Simulation summary

formula & functional & electronic heat capacity coefficient γ [mJ/(mol K²)] \\
\hline
gamma′-TaCo$_{3}$ & PBEsol+DMFT & 11.304 \\